{"compound": "In4GaBAs6", "space_group": "Pm, monoclinic", "method": "HSE06", "remark": "doubtful: it includes the strain energy of another functional's geometry", "ΔE_mix vs. Pm In5BAs6 and Pm Ga5BAs6 [meV atom⁻¹]": 12.80}